Calculated properties

PBEsol+SOC gives RaTe3 (No. 113) a hole effective mass (harmonic mean over directions) of 0.490 m0, a Hill shear modulus of 20.01 GPa, a modulus of elasticity (Hill average) of 49.12 GPa, a C11 of 45.34 GPa, a C12 of 25.98 GPa and a C13 of 20.89 GPa.

HSE gives HgBaSbH (No. 129) a lowest zone-centre optic mode frequency (negative when imaginary) of 27.13 cm⁻¹.